Simulation summary

orthorhombic Ca2Si, boron replacing silicon (B_Si), in the growth that favours it most
functional: r2SCAN with HSE06 band edges
formation energy (charge +1, Fermi level at VBM): 2.06 eV
formation energy (charge 0, Fermi level at VBM): 1.76 eV
formation energy (charge -1, Fermi level at VBM): 2.17 eV